Computed values

Y8O8STe3 (No. 123) by GGA-PBEsol -> volume of the conventional unit cell 361.5 Å³, number of formula units Z 1
Ca2ZrHfO6 (No. 160) by MACE-MPA-0 (machine-learned potential) -> cell volume V (hexagonal axes) 432.5 Å³, number of atoms in the cell 30
Mg2Hg (No. 129) by r²SCAN -> unit cell volume (Z = 2) 130.4 Å³
Gd3Pd4 (No. 148) by r²SCAN -> volume of the unit cell (hexagonal axes) 884.5 Å³, number of atoms in the cell 42
CdCo4O5 (No. 119) by PET-OMat-S (machine-learned potential) -> conventional cell volume 261.8 Å³, number of formula units Z 2
TiNbW2Al12 (No. 139) by PET-OMat-S (machine-learned potential) -> cell volume V (32 atoms) 496.9 Å³
GeSi8C (No. 160) by SevenNet-l3i5 (machine-learned potential) -> unit cell volume (hexagonal axes) 562.1 Å³, number of formula units Z 3
Gd2BeSiO6 (No. 148) by r²SCAN -> cell volume (hexagonal axes, Z = 3) 284.4 Å³
Ba4Sr3O2(O2)5 (No. 139) by HSE -> conventional cell volume 629.3 Å³, number of atoms in the cell 38, volume per atom 16.56 Å³
hexagonal TbInO3 (No. 185) by MS2 -> cell volume (Z = 6) 420.6 Å³
FrCsAgInCl6 (No. 216) by PET-MAD-S 1.6 (machine-learned potential) -> unit cell volume (40 atoms) 1165 Å³
CdSb2 (P-3m1) by HSE -> conventional cell volume (Z = 1) 84.48 Å³, volume per atom 28.16 Å³
In3GaSe4 (No. 6) by PBE+D3(BJ) -> volume of the conventional unit cell 224.0 Å³, number of formula units Z 1
Ag2AuSbTe4 (No. 121) by HISS -> volume of the conventional unit cell 520.4 Å³, number of formula units Z 2
LaMg2Zn4 (No. 129) by r²SCAN -> cell volume 275.1 Å³, number of formula units Z 2
Ba2CuZn (No. 160) by r²SCAN+D3(BJ) -> unit cell volume (hexagonal axes) 441.1 Å³, number of atoms in the cell 12
KCu2NbS4 (No. 40) by HSEsol -> volume of the conventional unit cell 741.1 Å³, number of atoms in the cell 32
In3Al4P2As5 (No. 8) by HSE -> unit cell volume 682.5 Å³, number of atoms in the cell 28, volume per atom 24.37 Å³
Pb2SSe (No. 166) by GGA-PBEsol -> unit-cell volume (hexagonal axes, 12 atoms) 324.2 Å³, volume per atom 27.02 Å³
Hf2ZrN2 (No. 166) by r²SCAN+rVV10 -> unit cell volume (hexagonal axes) 209.6 Å³, number of atoms in the cell 15, volume per atom 13.97 Å³
GeSb2Se4 (I-4m2) by GGA-PBEsol -> unit cell volume (14 atoms) 355.4 Å³, volume per atom 25.38 Å³
CaAuAl (No. 62) by r²SCAN+rVV10 -> unit cell volume (Z = 4) 252.0 Å³
K2TaCl6 (No. 225) by MACE-MPA-0 (machine-learned potential) -> unit cell volume 1046 Å³, number of formula units Z 4, volume per atom 29.06 Å³
wurtzite InP by GGA-PBE -> unit-cell volume 106.6 Å³, number of formula units Z 2, volume per atom 26.64 Å³
Ti3Sn3N8 (No. 174) by GGA-PBE -> unit cell volume 218.2 Å³, number of atoms in the cell 14
MnIn2 (No. 123) by HSE03 -> unit cell volume (Z = 1) 72.72 Å³
Pt2HgZn (No. 47) by r²SCAN -> unit cell volume 63.96 Å³, number of formula units Z 1
Ba3TaSe5 (No. 193) by r²SCAN -> unit cell volume 517.9 Å³, number of formula units Z 2, volume per atom 28.77 Å³
Hf5ZnSb2 (No. 140) by r²SCAN -> unit cell volume 658.2 Å³, number of atoms in the cell 32
BaGeAs2O8 (No. 12) by AM05 -> volume of the unit cell 335.8 Å³, number of atoms in the cell 24
HfNb2N3 (No. 139) by GGA-PBEsol -> unit-cell volume (12 atoms) 130.4 Å³, volume per atom 10.87 Å³
Zr7Hg (Fm-3m) by r²SCAN -> unit cell volume (Z = 4) 726.1 Å³, volume per atom 22.69 Å³